Simulation summary

formula; symmetry; method; remark; result
C2H5N4O3PZn; P21/c; r2SCAN+rVV10; -; "C44 13.0 GPa; C55 13.0 GPa; C66 13.7 GPa; C15 -4.3 GPa; C25 1.3 GPa; C35 -9.7 GPa"
Pt₂BaGe₂; C2/m; r²SCAN; -; "C11 124 GPa; C12 71.4 GPa; C13 47.7 GPa; C22 140 GPa; C23 21.0 GPa; C33 75.4 GPa"
Pd₈Cr; I4/mmm; r²SCAN; -; "C11 254 GPa; C12 124 GPa; C13 159 GPa; C33 213 GPa; C44 68.3 GPa; C66 24.3 GPa"
LuBiO4; P21/c; r²SCAN; elastically unstable; "C44 59.8 GPa; C55 60.8 GPa; C66 -11.5 GPa; C15 38.2 GPa; C25 32.5 GPa; C35 20.2 GPa"